Compound & Case & Method & Remark & Result \\
\hline
alpha-Ga$_4$GeO$_8$ & substitutional Pb impurity at the Ga site (PbGa) (6-fold site), 1/8 substitution & GGA-PBEsol & - & calculated widest gap near the Fermi level 1.224 eV; calculated gap between filled and empty levels 0.000 eV \\
beta-Ga$_2$O$_3$ & substitutional Si impurity at the Ga site complexed with a substitutional S impurity at the O site (SiGa–SO) & HSE06 & S_O–Si_Ga(+7) may not be converged; S_O–Si_Ga(+5) has rearranged away from the named sites; S_O–Si_Ga(+5) may not be converged; the host may rearrange around S_O–Si_Ga(+5); the host may rearrange around S_O–Si_Ga(+7) & transition level above valence band (+7/+5) 0.45 eV; transition level below conduction band (+7/+5) 3.73 eV \\